Formula  Space group  Case  Functional  Remark  Result
CrSbS2  R-3m  -  r2SCAN  -  elastic stiffness C11 120 GPa; elastic stiffness C12 52.0 GPa; elastic stiffness C13 35.7 GPa; elastic stiffness C33 225 GPa; elastic stiffness C44 9.7 GPa; elastic stiffness C14 1.6 GPa
Sr2ScTiO6 (strontium scandium titanium oxide)  C2/m  -  r2SCAN  -  Drude plasma frequency 2.00 eV; RMS Fermi velocity 2.31 ×10⁵ m/s; electrical resistivity times electron MFP 29.5 ×10⁻¹⁶ Ω m²; ħω_p,min 1.96 eV; maximum plasma energy ħω_p 2.03 eV; product of resistivity and electron mean free path along the most favourable axis 29.3 ×10⁻¹⁶ Ω m²
DyCrB4 (dysprosium chromium boride)  Pbam  -  r2SCAN  -  bulk elastic modulus 207 GPa
GdMgGa intermetallic  P-62m  -  r2SCAN  -  nearest-neighbour Mg–Ga distance 2.83 Å; nearest-neighbour Gd–Ga distance 3.11 Å
Ba2YInS5  Cmc21  at 300 K  r2SCAN+rVV10  -  Λ_median of heat-carrying phonons 24 nm; median group velocity v_g of the heat carriers 1.9 km s⁻¹; thermal-conductivity-weighted median phonon lifetime 12 ps
NbMo2 intermetallic  P4/mmm  -  HSE06  doubtful  N(E) within ~0.2 eV of E_F 0.369 states/eV per atom
Rb2Cd2TeSe2  C2/m  -  r2SCAN+rVV10  -  hull distance 74 meV atom⁻¹; cohesive energy of the solid 2.70 eV/atom; ρ 4.66 g/cm3; formation energy E_f calculated with spin–orbit coupling (SOC) -0.947 eV/atom
C2H8Br3CuNO(011) slab  P-1  Cu termination above OH  r2SCAN+rVV10  -  Cu magnetic moment (topmost sites, within atomic spheres) 0.46 Bohr magnetons